Simulation summary

Q: What does DFT (PBEsol) give for Au3SiF7 (Cm, No. 8) (cell parameters taken from Ag3SiF7)?
A: The mean NN distance is 1.879 Å and the Au-site bond distance averaged over the first neighbor shell is 2.568 Å.

Task: estimate the r2SCAN meta-GGA result for MnCoIrGe (F-43m, No. 216).
Answer: volume per atom 13.0 Å^3/atom